Calculated properties

Compound & Space group & Theory & Result \\
\hline
Zn2In3Ga4 & No. 2 & r²SCAN & electrons per atom (filled shells, Zn 3d) 9.9; band centre from the Fermi level (filled shells, Zn 3d) -7.79 eV; electrons per atom (filled shells, In 5s) 1.3; band centre from the Fermi level (filled shells, In 5s) -4.48 eV; electrons per atom (filled shells, In 5p) 1.6; band centre from the Fermi level (filled shells, In 5p) -3.54 eV \\
C16H12Cl2O3 & No. 9 & r2SCAN+rVV10 & electrons per atom (filled shells, Cl 3p) 5.1; band centre from the valence band top (filled shells, Cl 3p) -3.11 eV \\
ZrMoZn4 & No. 216 & r²SCAN & electrons per atom (filled shells, Zr 4d) 3.6; band centre from the Fermi level (filled shells, Zr 4d) -1.56 eV; electrons per atom (filled shells, Mo 4d) 5.8; band centre from the Fermi level (filled shells, Mo 4d) -1.18 eV; electrons per atom (filled shells, Zn 3d) 9.9; band centre from the Fermi level (filled shells, Zn 3d) -7.33 eV \\
Ti6CoGa2 & No. 189 & r²SCAN & electrons per atom (filled shells, Ti 3d) 2.9; band centre from the Fermi level (filled shells, Ti 3d) -1.26 eV; electrons per atom (filled shells, Co 3d) 7.9; band centre from the Fermi level (filled shells, Co 3d) -2.28 eV; electrons per atom (filled shells, Ga 4s) 1.2; band centre from the Fermi level (filled shells, Ga 4s) -6.45 eV \\
V3GaC2 & No. 194 & r²SCAN & electrons per atom (filled shells, C 2p) 3.3; band centre from the Fermi level (filled shells, C 2p) -4.81 eV \\
MgPdAuZn & Pmmm & r²SCAN & electrons per atom (filled shells, Pd 4d) 9.6; band centre from the Fermi level (filled shells, Pd 4d) -3.18 eV; electrons per atom (filled shells, Au 5d) 9.8; band centre from the Fermi level (filled shells, Au 5d) -5.29 eV; electrons per atom (filled shells, Zn 3d) 10; band centre from the Fermi level (filled shells, Zn 3d) -7.64 eV \\
Mg4SnSi & No. 123 & r²SCAN & electrons per atom (filled shells, Sn 5s) 1.7; band centre from the valence band top (filled shells, Sn 5s) -7.76 eV; electrons per atom (filled shells, Sn 5p) 4.7; band centre from the valence band top (filled shells, Sn 5p) -2.30 eV; electrons per atom (filled shells, Si 3p) 4.6; band centre from the valence band top (filled shells, Si 3p) -2.47 eV \\
Sr2Pd3Ge4Si & No. 115 & r²SCAN & electrons per atom (filled shells, Pd 4d) 9.3; band centre from the Fermi level (filled shells, Pd 4d) -3.55 eV; electrons per atom (filled shells, Ge 4s) 1.5; band centre from the Fermi level (filled shells, Ge 4s) -8.66 eV; electrons per atom (filled shells, Ge 4p) 3.0; band centre from the Fermi level (filled shells, Ge 4p) -3.21 eV \\
TiRhIrCu & F-43m & r²SCAN & electrons per atom (filled shells, Ti 3d) 2.7; band centre from the Fermi level (filled shells, Ti 3d) -2.59 eV; electrons per atom (filled shells, Rh 4d) 8.4; band centre from the Fermi level (filled shells, Rh 4d) -2.61 eV; electrons per atom (filled shells, Ir 5d) 8.1; band centre from the Fermi level (filled shells, Ir 5d) -2.83 eV \\
C8H13N3O5 & P21 & r2SCAN+rVV10 & electrons per atom (filled shells, N 2p) 3.4; band centre from the valence band top (filled shells, N 2p) -5.61 eV \\
Ca(H2PO2)2 & No. 15 & r2SCAN+rVV10 & electrons per atom (filled shells, H 1s) 1.1; band centre from the valence band top (filled shells, H 1s) -3.84 eV; electrons per atom (filled shells, P 3p) 1.9; band centre from the valence band top (filled shells, P 3p) -4.76 eV; electrons per atom (filled shells, O 2p) 5.1; band centre from the valence band top (filled shells, O 2p) -2.20 eV \\
BaCoNb2O8 & No. 2 & r2SCAN+U & electrons per atom (filled shells, O 2p) 4.9; band centre from the valence band top (filled shells, O 2p) -2.01 eV \\
Mg2Ni3In & No. 194 & r²SCAN & electrons per atom (filled shells, Ni 3d) 9.0; band centre from the Fermi level (filled shells, Ni 3d) -1.63 eV; electrons per atom (filled shells, In 5s) 1.4; band centre from the Fermi level (filled shells, In 5s) -6.44 eV; electrons per atom (filled shells, In 5p) 2.9; band centre from the Fermi level (filled shells, In 5p) -3.49 eV \\
Cs2Y2UTe6 & No. 12 & r2SCAN+rVV10 & electrons per atom (filled shells, Cs 5p) 6.0; band centre from the valence band top (filled shells, Cs 5p) -8.71 eV; electrons per atom (filled shells, Y 4d) 1.8; electrons per atom (filled shells, U 6d) 2.4; electrons per atom (filled shells, U 5f) 2.9; band centre from the valence band top (filled shells, U 5f) -0.48 eV \\
Cd3MnS4 & No. 215 & r2SCAN+rVV10 & electrons per atom (filled shells, Cd 4d) 10; band centre from the valence band top (filled shells, Cd 4d) -7.93 eV; electrons per atom (filled shells, Mn 3d) 5.3; band centre from the valence band top (filled shells, Mn 3d) -2.30 eV; electrons per atom (filled shells, S 3p) 5.2; band centre from the valence band top (filled shells, S 3p) -2.52 eV \\
Y2NiRhAl & No. 44 & r²SCAN & electrons per atom (filled shells, Y 4d) 2.0; band centre from the Fermi level (filled shells, Y 4d) -2.29 eV; electrons per atom (filled shells, Ni 3d) 8.9; band centre from the Fermi level (filled shells, Ni 3d) -1.95 eV; electrons per atom (filled shells, Rh 4d) 8.4; band centre from the Fermi level (filled shells, Rh 4d) -2.66 eV \\
CsCdScSe3 & P21/m & r2SCAN+rVV10 & electrons per atom (filled shells, Cs 5p) 6.0; band centre from the valence band top (filled shells, Cs 5p) -8.16 eV; electrons per atom (filled shells, Cd 4d) 10; band centre from the valence band top (filled shells, Cd 4d) -8.32 eV; electrons per atom (filled shells, Sc 3d) 1.6; electrons per atom (filled shells, Se 4p) 5.0 \\
Ca2RhPd3Ge4 & No. 115 & r²SCAN & electrons per atom (filled shells, Rh 4d) 8.4; band centre from the Fermi level (filled shells, Rh 4d) -2.91 eV; electrons per atom (filled shells, Pd 4d) 9.3; band centre from the Fermi level (filled shells, Pd 4d) -3.84 eV; electrons per atom (filled shells, Ge 4s) 1.5; band centre from the Fermi level (filled shells, Ge 4s) -8.92 eV \\
MnCuZnGa & No. 216 & r²SCAN & electrons per atom (filled shells, Ga 4s) 1.4; band centre from the Fermi level (filled shells, Ga 4s) -7.51 eV; electrons per atom (filled shells, Ga 4p) 3.2; band centre from the Fermi level (filled shells, Ga 4p) -3.88 eV \\
Y12Cr5C15 & No. 189 & r²SCAN & electrons per atom (filled shells, Y 4d) 1.9; band centre from the Fermi level (filled shells, Y 4d) -2.94 eV; electrons per atom (filled shells, Cr 3d) 5.1; band centre from the Fermi level (filled shells, Cr 3d) -2.16 eV; electrons per atom (filled shells, C 2p) 3.2; band centre from the Fermi level (filled shells, C 2p) -3.28 eV \\
KHgTlTe & No. 216 & r2SCAN+rVV10 & electrons per atom (filled shells, K 3p) 6.0; band centre from the valence band top (filled shells, K 3p) -14.02 eV; electrons per atom (filled shells, Hg 5d) 10; band centre from the valence band top (filled shells, Hg 5d) -6.46 eV; electrons per atom (filled shells, Tl 6s) 1.9; band centre from the valence band top (filled shells, Tl 6s) -5.04 eV \\
Cu3Pd4O12 & No. 204 & r²SCAN & electrons per atom (filled shells, Cu 3d) 9.0; band centre from the Fermi level (filled shells, Cu 3d) -3.43 eV; electrons per atom (filled shells, Pd 4d) 7.9; band centre from the Fermi level (filled shells, Pd 4d) -4.36 eV; electrons per atom (filled shells, O 2p) 4.9; band centre from the Fermi level (filled shells, O 2p) -3.91 eV \\
PdPt3Sb2 & No. 12 & r²SCAN & electrons per atom (filled shells, Sb 5p) 3.2; band centre from the Fermi level (filled shells, Sb 5p) -4.90 eV \\
Li4FeNbPo2O12 & P1 & r²SCAN & electrons per atom (filled shells, O 2p) 5.0; band centre from the valence band top (filled shells, O 2p) -2.62 eV \\